| Crystal | Space group | Functional | Maximum polar-mode LO frequency ωLO [1/cm] |
|---|---|---|---|
| antimony telluroiodide | No. 12 | r2SCAN and r2SCAN+rVV10 | 179 |
| AlZnPSe | No. 160 | r2SCAN | 473 |
| hafnium nitride chloride | No. 166 | r2SCAN and r2SCAN+rVV10 | 706 |